DFT results

Q: What does HSE06 hybrid DFT give for Cu 2p3/2 in delafossite copper scandium oxide (R3̄m)?
A: The EB referred to the valence-band maximum (VBM) is 929.34 eV.